First-principles data

formula  space group  method  result
GaAlAsBi  R3m  PBEsol  unit-cell volume (hexagonal axes, Z = 6) 650.8 Å³
lutetium orthoaluminate (LuAlO$_3$)  R3c  SevenNet-0 (machine-learned potential)  unit cell volume (hexagonal axes, 30 atoms) 309.5 Å³
La$_3$Sn$_7$  Cmmm  r²SCAN  volume of the unit cell (Z = 2) 577.2 Å³; volume per atom 28.86 Å³
PtAg  P-6m2  r²SCAN  conventional cell volume (Z = 1) 32.20 Å³
Ca4Se3  R-3m  r²SCAN+rVV10  cell volume V (hexagonal axes) 601.0 Å³; number of atoms in the cell 21
rutile magnesium difluoride  P4$_2$/mnm  PBEsol+D3  cell volume V (6 atoms) 64.69 Å³; volume per atom 10.78 Å³
FeIr$_3$  P4/mmm  r²SCAN  unit cell volume (Z = 1) 54.88 Å³; volume per atom 13.72 Å³
Nb$_2$VRh  P4/mmm  PET-OMat-S (machine-learned potential)  volume of the conventional unit cell (Z = 1) 64.13 Å³